Ag2CdSiSeTe3 (Cm), -1.2% biaxial strain in the (100) plane by HSE06 -> longest Si bond length in the first coordination shell 2.536 Å, out-of-plane strain normal to (100) 1.016 %